Simulation summary

[r²SCAN] HfTiTa2B4 in Pmm2, No. 25: net magnetic moment = 0.00 μB/formula unit
[PBE+U] AgCr2ReO8 in I-4, No. 82 (remark: another spin order may be lower): net magnetic moment = 4.00 μB/formula unit
[r²SCAN] Bi2CuO4 in P4/ncc, No. 130: net magnetic moment = 0.00 μB/formula unit
[r²SCAN] PdCu24Al7 in Imm2: net magnetic moment = 0.00 μB/formula unit